compound & space group & functional & result \\
\hline
TiMoS2Se2 & P3m1, trigonal & PBE+D3(BJ) & volume of the conventional unit cell 114.0 Å³; number of atoms in the cell 6; volume per atom 19.00 Å³ \\
MnCuZnP2 & P42/nmc & r2SCAN+rVV10 & conventional cell volume (40 atoms) 668.0 Å³; volume per atom 16.70 Å³ \\
Ge9Si & R3m & GFN1-xTB (tight binding) & unit cell volume (hexagonal axes, 30 atoms) 723.9 Å³ \\
Li4Co3IrTe8 & R-3m, rhombohedral & r2SCAN+rVV10 & unit cell volume (hexagonal axes, Z = 3) 1241 Å³ \\
B1 lead sulfide & - & PBEsol & conventional cell volume (8 atoms) 205.7 Å³ \\
Mg2Cd2Hg4Te7Se & I4mm, tetragonal & PET-OMat-S (machine-learned potential) & unit-cell volume 900.8 Å³; number of formula units Z 2; volume per atom 28.15 Å³ \\
HgPbTe2 & P4/mmm, tetragonal & PET-MAD-S 1.6 (machine-learned potential) & unit cell volume (4 atoms) 128.0 Å³ \\
BeZn2Te3 & P3m1 & PBEsol & unit cell volume 156.0 Å³; number of formula units Z 1; volume per atom 26.00 Å³ \\